ZrNi2Si2 [I4/mmm, tetragonal], -2% biaxial strain in the (100) plane; HSE06 hybrid DFT; DOS within ~0.2 eV of EF: 0.343 states/eV per atom; strain energy: 11.24 meV atom⁻¹; direction-averaged in-plane stress σip (positive for tension): -6.875 GPa
W2Mo3 [C2/m, monoclinic], on the lattice of Nb2Mo3; DFT-LDA; DOS within ~0.2 eV of EF: 0.565 states/eV per atom
Ti2WMoC4 [C2/m, monoclinic]; r2SCAN+D3(BJ); DOS within ~0.2 eV of EF: 0.308 states/eV per atom
LuAuPd4 [F-43m, cubic]; DFT (PBEsol) (remark: doubtful); DOS within ~0.2 eV of EF: 0.608 states/eV per atom
SrScPt2Ga2 [P-3m1, trigonal]; r2SCAN meta-GGA; DOS within ~0.2 eV of EF: 0.533 states/eV per atom
Rh2CuAl3 [P3m1, trigonal]; WC; DOS within ~0.2 eV of EF: 0.545 states/eV per atom
LuAu4In [Cmmm, orthorhombic]; r2SCAN meta-GGA; DOS within ~0.2 eV of EF: 0.316 states/eV per atom; isotropically averaged Drude plasma energy: 5.386 eV; bulk resistivity × MFP, directional mean: 14.32 10⁻¹⁶ Ω m²
PbGe [Imm2, orthorhombic]; DFT (PBEsol); DOS within ~0.2 eV of EF: 0.163 states/eV per atom
PtCuGaCd [F-43m]; HSE06 hybrid DFT; DOS within ~0.2 eV of EF: 0.245 states/eV per atom; ⟨vF⟩: 13.53 10⁵ m/s; arithmetic mean of the Voigt and Reuss shear moduli: 11.27 GPa; VRH-averaged elastic modulus E: 32.88 GPa; elastic stiffness coefficient c11: 137.7 GPa; elastic stiffness coefficient c12: 132.3 GPa
MnTiVTe4 [Cm, monoclinic]; N12 (remark: not the ground state); DOS within ~0.2 eV of EF: 0.962 states/eV per atom; spin polarization near EF: 18.74 %; maximum local spin moment: 2.736 μB
Ir3ZnGa2 [P4/mmm, tetragonal], (1 1 0) surface plane, 6.4 Å film; r2SCAN+SOC; DOS within ~0.2 eV of EF: 0.622 states/eV per atom
Ir8Co [I4/mmm, tetragonal], (1 0 0) surface plane, 12.1 Å film; r2SCAN meta-GGA; DOS within ~0.2 eV of EF: 1.144 states/eV per atom; spin polarization near EF: -0.28 %; maximum local spin moment: 2.025 μB
TaSe4 [P4/mcc]; r2SCAN meta-GGA (remark: doubtful); DOS within ~0.2 eV of EF: 0.268 states/eV per atom
MnCo3Pd [Imm2], -3.6% biaxial strain in the (010) plane, other dimensions held; HSE06 hybrid DFT; DOS within ~0.2 eV of EF: 0.324 states/eV per atom; spin polarization near EF: -33.73 %; maximum local spin moment: 3.623 μB
Hf4AgIn3 [I4/mmm, tetragonal], +3% biaxial strain in the (100) plane; r2SCAN meta-GGA; DOS within ~0.2 eV of EF: 0.720 states/eV per atom; strain energy: 16.07 meV atom⁻¹; direction-averaged in-plane stress σip (positive for tension): 3.827 GPa
Ni5AuIn2 [I4/mmm, tetragonal], on the lattice of CoNi5In2; r2SCAN-L; DOS within ~0.2 eV of EF: 0.750 states/eV per atom; spin polarization near EF: -40.94 %; maximum local spin moment: 0.189 μB